Simulation summary

With r2SCAN, we obtain for a B interstitial defect (B(i)) in a-ZrSiO4 (mean over sites, Fermi level at the valence band's top, against α-rhombohedral B) (remark: the same calculation in HSE06 failed its lab check; a learned potential made the glass) an E_form for charge state +3 of -7.36 eV, an E_form for charge state +2 of -4.08 eV and an E_form for charge state +1 of -1.13 eV. Calculations on a Na interstitial defect (Na(i)) in a-LaAlO3 (mean over sites, Fermi level at the valence band's top, against bcc Na) with r2SCAN (remark: the same calculation in HSE06 failed its lab check; a learned potential made the glass) yield an E_form for charge state +1 of -2.65 eV and an E_form for charge state 0 of 1.25 eV. Calculations on a Ge-on-Al substitution (Ge(Al)) in a-Al2SiO5 (mean over sites, Fermi level at the valence band's top, against Ge and fcc Al) with r2SCAN (remark: the same calculation in HSE06 failed its lab check; a learned potential made the glass) yield an E_form for charge state +1 of 2.85 eV, an E_form for charge state 0 of 5.60 eV and an E_form for charge state -1 of 7.99 eV. Calculations on a Cu interstitial defect (Cu(i)) in a-Al2HfO5 (mean over sites, Fermi level at the valence band's top, against fcc Cu) with r2SCAN (remark: the same calculation in HSE06 failed its lab check; a learned potential made the glass) yield an E_form for charge state +3 of -1.74 eV, an E_form for charge state +2 of -2.19 eV, an E_form for charge state +1 of -0.83 eV, an E_form for charge state 0 of 3.28 eV and an E_form for charge state -1 of 6.79 eV.